At the r²SCAN+rVV10 level, Tl2AgHgCl6 [C2/m] shows a nearest neighbours (Hg–Cl) of 2.36 Å, a nearest neighbours (Ag–Cl) of 2.46 Å and a nearest neighbours (Tl–Cl) of 3.17 Å.

At the r²SCAN+U level, URb3F8 [I4/mmm] shows an electrons per atom (filled shells, F 2p) of 5.6 and a band centre from the valence band top (filled shells, F 2p) of -3.26 eV.

According to r²SCAN, SrPdZnSi2 [I-4m2] has a field gradient Vzz (Sr) of 1.00 ×10²¹ V/m², a field gradient's asymmetry (Sr) of 0.00, a quadrupole coupling size (Sr) of 7.40 MHz, a highest NQR line (Sr) of 1.23 MHz, a field gradient Vzz (Pd) of -0.87 ×10²¹ V/m² and a field gradient's asymmetry (Pd) of 0.00.

At the r²SCAN level, In2Au2Ba [I4/mmm] shows a bulk modulus of 61 GPa.

At the r²SCAN level, a MoNa2O4(101) slab [Pnma] shows a surface energy of 0.44 J/m².

According to rVV10, a sheet of ZrGeSSe3 [Cmc21] (thickness of 2 layers) has a cleavage energy of 0.44 J/m².

According to r²SCAN, Ca2GaVO6 [P21/c] has an electrons per atom (filled shells, O 2p) of 5.0 and a band centre from the valence band top (filled shells, O 2p) of -2.00 eV.

According to r²SCAN+rVV10, C22H22CoN4O6 [P-1] has a bulk modulus of 16 GPa.

At the r²SCAN+rVV10 level, SnBa2CsS4Cl [P21/c] shows a field gradient Vzz (Cs) of -4.04 ×10²¹ V/m², a field gradient's asymmetry (Cs) of 0.82, a quadrupole coupling size (Cs) of 0.335 MHz, a highest NQR line (Cs) of 0.067 MHz, a field gradient Vzz (Sn) of -2.99 ×10²¹ V/m² and a field gradient's asymmetry (Sn) of 0.75.

At the vdW-DF level, InCu6Ge [P4/mmm] (remark: doubtful: it includes the strain energy of another functional's geometry) shows a formation energy of 0.16 eV per atom.

According to r²SCAN, TcNa2Cl2F4 [C2/m] has a quadrupole coupling size (Tc) of 19.4 MHz, a highest NQR line (Tc) of 3.20 MHz, a field gradient Vzz (Cl) of 15.3 ×10²¹ V/m², a field gradient's asymmetry (Cl) of 0.41, a quadrupole coupling size (Cl) of 30.2 MHz and a highest NQR line (Cl) of 15.5 MHz.

At the r²SCAN+U level, InCuLiF6 [P42nm] shows a calculated least direct gap of 2.87 eV.

At the r²SCAN level, Au2PdY3 [P4/mmm] shows an interband ε2 (0.5 eV) of 63, an interband ε2 (0.75 eV) of 29, an interband ε2 (1 eV) of 21, an interband ε2 (1.25 eV) of 12, an interband ε2 (1.5 eV) of 6.9 and an interband ε2 (2 eV) of 4.2.

According to HSE06+BSE, RbAlSiO4 [I-4] (on the lattice of KAlSiO4) has a binding energy of the lowest direct exciton of 0.958 eV and a refractive index at 589 nm with excitons of 1.616. In experiments on unstrained RbAlSiO4 (isometric), the refractive index is 1.531 (at 589 nm).

At the r²SCAN+U level, Ti7Fe9O24 [P1] shows an elastic constant (C45) of -0.2 GPa, an elastic constant (C46) of -5.3 GPa and an elastic constant (C56) of -4.5 GPa.

At the r²SCAN+rVV10 level, the Dy (10-10) (P63/mmc)/BaTe (100) (Fm-3m) interface (remark: this method failed a lab check: work of separation) shows a work of separation of 0.852 J/m².